Calculated properties

compound	space group	case	theory	first structural phase transition temperature (change in average-structure symmetry, MD with a DFT-corrected MLIP) [K]
K2Ta2WO9	Cm, No. 8	temperature: 800	PET-MAD corrected by r2SCAN, by heating in classical dynamics	75